wurtzite GaAs (P63mc); r2SCAN+rVV10; magnetic moment per atom 0.00 Bohr magnetons per atom
SrCuSeF (P4/nmm, tetragonal), in the unit cell of SrCuSF; DFT-PBEsol; lowest q = 0 optical phonon frequency ν_opt (minus sign if imaginary) 70.38 cm^-1